{"formula": "LaScPt2Ge2", "sg": "P-3m1", "xc": "HSE06", "conventional cell volume [Å³]": 118.8, "number of formula units Z": 1}
{"formula": "Sc2GaC", "sg": "R3m", "xc": "PET-MAD-S 1.6 (machine-learned potential)", "conventional cell volume (hexagonal axes, Z = 3) [Å³]": 205.3}